According to DFT-PBEsol, inverse Heusler Mn2CoGe (F-43m) (-0.75% (001) biaxial strain) (remark: doubtful) has a M_orb for the most magnetic atomic species of 0.018 Bohr magnetons, a ΔE vs. the undeformed cell of 0.788 meV atom⁻¹ and an average in-plane normal stress (+ tensile, − compressive) of -1.476 GPa.